RhRuF6 (No. 148) by r2SCAN → volume per atom 12.0 A^3/atom
La2MnSbO7 (No. 74) by r2SCAN+U → volume per atom 13.5 A^3/atom